First-principles data

[r2SCAN+rVV10] KSbTe (space group P4/nmm): density ρ = 4.32 g/cc, energy of cohesion = 2.49 eV/atom, DOS(EF) = 0.409 per eV per atom
[r2SCAN] Lu2Ti2O5Se2 (space group I4/mmm): density ρ = 6.67 g/cc, energy relative to the most stable decomposition products = 6 meV/atom, energy of cohesion = 6.42 eV/atom
[r2SCAN] sodium tetratellurite (Na2Te4O9) (space group P-1): density ρ = 4.99 g/cc, energy relative to the most stable decomposition products = -12 meV/atom, energy of cohesion = 3.76 eV/atom
[r2SCAN] Mg2Ni3Ga (space group P-3m1): density ρ = 6.32 g/cc, energy of cohesion = 3.60 eV/atom, DOS(EF) = 0.58 per eV per atom
[r2SCAN] K2NiSb2 (space group Cmcm): density ρ = 4.04 g/cc, energy of cohesion = 2.73 eV/atom
[r2SCAN+rVV10] AlSbO3 (space group R3m): density ρ = 5.80 g/cc, energy of cohesion = 5.32 eV/atom
[r2SCAN+rVV10] LiBaBi (space group Pnma): density ρ = 6.10 g/cc, energy relative to the most stable decomposition products = -68 meV/atom, energy of cohesion = 3.16 eV/atom
[r2SCAN] calcium magnesium carbonate (CaMg(CO3)2) (space group P21/c): density ρ = 2.80 g/cc, energy of cohesion = 5.89 eV/atom [experiment: CaMg(CO3)2 (dolomite, R-3): density 2.85 g/cm³ (specific gravity)]
[r2SCAN+rVV10] MoP3S2 (space group R-3m): density ρ = 3.50 g/cc, energy relative to the most stable decomposition products = 33 meV/atom, energy of cohesion = 4.26 eV/atom
[r2SCAN] NaTh2ScBi4 (space group R-3m): density ρ = 8.53 g/cc, energy of cohesion = 3.97 eV/atom
[r2SCAN] Na4Ni3InO8 (space group C2/m): density ρ = 5.08 g/cc, energy relative to the most stable decomposition products = 63 meV/atom, energy of cohesion = 4.17 eV/atom, DOS(EF) = 0.28 per eV per atom
[r2SCAN+U] TlCa2MnO5 (space group Ima2): density ρ = 6.10 g/cc